First-principles data

Ga2AlPBi2 [I-4m2] was studied in PET-MAD-S 1.6 (machine-learned potential), where its conventional cell volume equals 334.2 Å³, its number of formula units Z equals 2 and its volume per atom equals 27.85 Å³. Rh2CoAl4 [P4/mmm] was studied in r²SCAN, where its conventional cell volume (7 atoms) equals 98.45 Å³. Pd15In4Bi [P4/mmm] was studied in r²SCAN, where its conventional cell volume (20 atoms) equals 324.4 Å³. Within r²SCAN, Sc5Mg2Pd2Pt [P4/mbm] is found to have a conventional cell volume (20 atoms) of 418.6 Å³. Within HSE06, RbNbSe3 [Cmc21] is found to have a conventional cell volume (Z = 4) of 601.7 Å³. Within r²SCAN-L, Ag2AlGaSSe3 [P1] is found to have a conventional cell volume of 191.3 Å³ and a number of formula units Z of 1. Pd2Au6Al [C2/m] was studied in PBEsol, where its conventional cell volume (Z = 2) equals 289.9 Å³. Within PBE, cubic GeTe is found to have a conventional cell volume of 217.9 Å³ and a number of atoms in the cell of 8. Mn3Co3N8 [R-3m] was studied in PBE, where its conventional cell volume (hexagonal axes, 42 atoms) equals 385.3 Å³. WP [P-6m2] was studied in r²SCAN, where its conventional cell volume equals 28.92 Å³ and its number of atoms in the cell equals 2. Within r²SCAN, CdScSe2 [R-3m] is found to have a conventional cell volume (hexagonal axes, 12 atoms) of 275.4 Å³. Within r²SCAN+rVV10, RbSc5Te8 [C2/m] is found to have a conventional cell volume of 878.6 Å³ and a number of formula units Z of 2.